{"formula": "trigonal molybdenum tetrachloride (MoCl4)", "sg": "#162", "xc": "r2SCAN+U+rVV10 shifted to the HSE06 gap", "refractive index for 589 nm light polarised normal to the c axis": 2.22, "refractive index along the c axis at 589 nm": 2.33}
{"formula": "rhombohedral Ge5SSe2Te2", "sg": "#166", "xc": "GGA-PBEsol", "lowest optical phonon frequency at Γ (imaginary shown as negative) [cm-1]": -97.96}
{"formula": "monoclinic TiCr2S4", "sg": "#12", "xc": "r²SCAN", "Ti quadrupolar coupling magnitude [MHz]": 16.1, "highest zero-field quadrupole resonance frequency of the Ti nuclei [MHz]": 3.24}
{"formula": "monoclinic RuBa2O2Se2", "sg": "#12", "case": "(111) face, O termination above Se", "xc": "r²SCAN", "γ_surf [J m-2]": 0.5}
{"formula": "tetragonal Ga2TeS4", "sg": "#87", "case": "at 600 K", "xc": "r2SCAN+rVV10", "third- to second-order force ratio F_3/F_2 in percent at classical thermal displacements": 23, "percentage of the inverse lifetime of heat-carrying phonons due to four-phonon collisions": 12, "Wigner coherence term as a percentage of total κ_L": 6}
{"formula": "tetragonal Zn3CrHf4", "sg": "#123", "xc": "r²SCAN", "C11 [GPa]": 173, "C12 [GPa]": 111, "C13 [GPa]": 103, "C33 [GPa]": 153, "C44 [GPa]": 90.7, "C66 [GPa]": 88.1}
{"formula": "YIr2Si2", "sg": "P4/nmm", "xc": "r²SCAN", "near-Fermi-level density of states (DOS, window half-width ≈ 0.4 eV) [states/eV per atom]": 0.439}
{"formula": "KYTe2", "sg": "R-3m", "case": "(10-17) surface", "xc": "r²SCAN", "γ_surf [J m-2]": 0.3}
{"formula": "PdNiGe", "sg": "P4/nmm", "case": "-1% uniaxial strain along [001]", "xc": "LDA", "near-Fermi-level density of states (DOS, window half-width ≈ 0.2 eV) [states/eV per atom]": 0.154, "elastic strain energy [meV atom⁻¹]": 0.931, "σ (uniaxial, tension positive) [GPa]": -2.346}
{"formula": "MgS", "sg": "R3m", "case": "P on S's site, site 3a at 0 0 0.31", "xc": "r2SCAN with HSE06 band edges", "ZPL of the conduction-band-to-defect transition (initial charge state 0) [eV]": 2.49, "reorganization energy for electron capture by the q = 0 defect [eV]": 0.64, "mean energy of the phonons coupled to electron capture by a center of charge 0 [meV]": 38, "lower-bound Huang-Rhys factor for capture of an electron by the defect with charge 0": 16.7, "classical activation energy for non-radiative electron capture by a centre of charge 0 [eV]": 1.36, "PL band maximum ħω_max for radiative capture of a CBM electron in charge state 0 [eV]": 1.86}
{"formula": "Zr2TiIn3", "sg": "Cmmm", "xc": "r²SCAN", "net magnetic moment μ [μ_B/atom]": 0.0}
{"formula": "monoclinic Ca2TiO9P2", "sg": "#9", "xc": "r²SCAN", "remark": "signs depend on the cell's orientation", "piezoelectric stress coefficient e31 [C/m²]": -0.55, "piezoelectric stress coefficient e32 [C/m²]": -0.48, "piezoelectric stress coefficient e33 [C/m²]": -1.67, "piezoelectric stress coefficient e35 [C/m²]": -0.22}
{"formula": "Ca2Pd4SnSi3", "sg": "P-4m2", "xc": "r²SCAN", "Fermi-level DOS including spin-orbit effects [per eV per atom]": 0.42}
{"formula": "MgCuAl", "sg": "Imma", "xc": "optB88-vdW", "ΔH_f [eV/atom]": -0.2}
{"formula": "triclinic W2CuYO8", "sg": "#2", "case": "F_{O}, site 2i at 0.49 0.27 0.07", "xc": "r2SCAN with HSE06 band edges", "(0/+1) charge transition level above the VBM [eV]": 1.42, "donor ionization energy (0/+1) [eV]": 0.94}
{"formula": "trigonal RhLiNa2H6", "sg": "#164", "xc": "PBEsol+DMFT", "largest screened d-shell local moment in the paramagnetic phase [μB]": 0.028, "maximum instantaneous local moment of a d shell [μB]": 1.023}